DFT results

TiPt2Al [P4/mmm] (-1% biaxial strain in the (001) plane) was studied in r2SCAN meta-GGA, where its lowest Γ-point phonon frequency excluding acoustic modes (imaginary reported as negative) equals 79.74 cm⁻¹.
Within HISS, MgIn3 [I4/mmm] is found to have a lowest Γ-point phonon frequency excluding acoustic modes (imaginary reported as negative) of 70.82 cm⁻¹.
Ta3PdZn2 [P4/mmm] was studied in PET-OMat-S (machine-learned potential), where its lowest Γ-point phonon frequency excluding acoustic modes (imaginary reported as negative) equals 75.81 cm⁻¹.
Sr2Ir3Ge [R-3m] was studied in SevenNet-l3i5 (machine-learned potential), where its lowest Γ-point phonon frequency excluding acoustic modes (imaginary reported as negative) equals 15.29 cm⁻¹.